Computed values

* Pd7 V1 (No. 225): r2SCAN meta-GGA unit cell volume (Z = 4) 474.5 Å³
* LaIrO3 (Cmcm): r2SCAN meta-GGA unit cell volume 250.6 Å³, number of atoms in the cell 20, volume per atom 12.53 Å³
* Al2 Hf1 O5 (No. 63): r2SCAN meta-GGA unit cell volume 353.3 Å³, number of atoms in the cell 32
* Cr3 Li1 Mg1 O8 V1 (No. 160): r2SCAN+U unit cell volume (hexagonal axes) 428.4 Å³, number of formula units Z 3, volume per atom 10.20 Å³
* Mn1 Pb1 Ti1 (No. 194): r2SCAN+rVV10 (remark: doubtful) unit cell volume (6 atoms) 111.4 Å³, volume per atom 18.56 Å³
* Mn1 Nb1 O6 Sr2 (No. 15): r2SCAN+U unit cell volume 502.0 Å³, number of atoms in the cell 40
* AgHg2AlSe4 (I-42m): GGA-PBEsol unit cell volume (16 atoms) 423.4 Å³
* Al (Fm-3m): GGA-PBEsol unit cell volume (4 atoms) 64.68 Å³
* Ca2 H1 N1 (No. 164): PBE+D3(BJ) unit cell volume (4 atoms) 62.48 Å³
* Nb2Rh2InSb (I-42d): HSE06 hybrid DFT unit cell volume (Z = 4) 461.4 Å³
* Cd3 Hg1 Te4 (No. 38): MS-PBEl unit cell volume 598.5 Å³, number of atoms in the cell 16
* Ca3 Mg2 O3 Ru1 (No. 129): r2SCAN+rVV10 unit cell volume (Z = 2) 283.9 Å³
* F6 Ho6 N6 W1 (No. 148): r2SCAN meta-GGA unit cell volume (hexagonal axes, 57 atoms) 821.4 Å³
* Bi6Te2S (P-3m1): r2SCAN+D4 unit cell volume (Z = 1) 303.2 Å³
* HfTi4S4Se6 (P3m1): HSE06+D3(BJ) unit cell volume (15 atoms) 299.1 Å³, volume per atom 19.94 Å³
* Co2VO5 (C2/c): r2SCAN+U unit cell volume (32 atoms) 380.2 Å³
* Li1 Mn1 O6 Pu1 (No. 163): r2SCAN+U unit cell volume (18 atoms) 209.2 Å³
* B2 W2 Zr1 (No. 139): TM unit cell volume 130.5 Å³, number of formula units Z 2
* Re2FeB2 (P4/mbm): GGA-PBEsol unit cell volume 98.17 Å³, number of formula units Z 2
* As2 In3 P1 (No. 156): r2SCAN+rVV10 unit cell volume 163.3 Å³, number of formula units Z 1
* Ga1 S1 (No. 160): r2SCAN meta-GGA unit cell volume (hexagonal axes, Z = 6) 270.7 Å³
* C$_{6}$H$_{3}$Br$_{3}$ (No. 15): PET-OMAD-S+D3(BJ) (machine-learned potential) unit cell volume 726.5 Å³, number of formula units Z 4
* Al2 As3 In4 P3 (No. 146): PET-OMAD-S (machine-learned potential) unit cell volume (hexagonal axes) 896.7 Å³, number of formula units Z 3
* Ba1 Tl3 (No. 194): r2SCAN meta-GGA unit cell volume (8 atoms) 267.7 Å³
* NiAs-type NiTe (P63/mmc): PET-OMat-S (machine-learned potential) unit cell volume 73.66 Å³, number of formula units Z 2
* Mn1 S3 Sc2 (No. 71): PET-OMat-S (machine-learned potential) (remark: not the ground state) unit cell volume (12 atoms) 210.1 Å³
* Al1 Ga2 Sb3 (No. 44): PBE+D3(BJ) unit cell volume (Z = 2) 350.7 Å³
* Pd1 Rb4 (No. 176): r2SCAN+rVV10 unit cell volume 651.7 Å³, number of atoms in the cell 10
* Al2 O5 Zr1 (No. 63): MACE-MPA-0 (machine-learned potential) unit cell volume (Z = 4) 369.8 Å³
* N2 Pr1 Ti1 (No. 166): r2SCAN meta-GGA unit cell volume (hexagonal axes) 154.3 Å³, number of formula units Z 3
* Fe1 O2 Zn1 (No. 123): rev-vdW-DF2 unit cell volume (4 atoms) 40.69 Å³, volume per atom 10.17 Å³
* Cr1 Rh2 (No. 63): r2SCAN meta-GGA unit cell volume (12 atoms) 155.1 Å³